DFT results

Formula  Space group  Functional  Result
wolframite-type MgMoO4  -  r2SCAN meta-GGA  mh* (23° from c) 1.9 m_0; m* of holes at 23° from the normal to (100) 3.0 m_0; hole effective mass along the b axis 5.5 m_0
RbH2I  Pmmn  r2SCAN+rVV10  m*h,a 2.1 m_0; hole effective mass along the b axis 2.6 m_0; effective mass of holes in the c direction 9.5 m_0
C5H6Cl2HgI2N2  P-1  r2SCAN+rVV10  hole effective mass at 16 degrees from the crystallographic a direction 2.0 m_0; hole effective mass at 18° from the normal to the ac plane 5.1 m_0; mh* (11° from c) 11 m_0
BaCe2ZnP4  Cmcm  r2SCAN+rVV10  effective mass of holes in the c direction 0.98 m_0; m*h,a 2.3 m_0; hole effective mass along the b axis 4.2 m_0